BiCr2IrO8 in Cmmm; r2SCAN+U; shortest Cr–O bond length 1.95 Å; shortest Ir–O bond length 1.95 Å; shortest Bi–O bond length 2.07 Å
Pd3Be in Cmcm; r2SCAN; 450 nm reflectance 58 %; 550 nm reflectance 62 %; 633 nm reflectance 63 %; 650 nm reflectance 63 %